Simulation summary

| formula | symmetry | case | theory | result |
|---|---|---|---|---|
| Co2Sn3Pb | Fmm2 | at 2 GPa | GGA-PBEsol | average volume per atom 18 Å3/atom |
| Bi4O5I2 | P21 | - | r²SCAN | average QTAIM charge of Bi 1.87 e; average QTAIM charge of O -1.24 e; average QTAIM charge of I -0.64 e |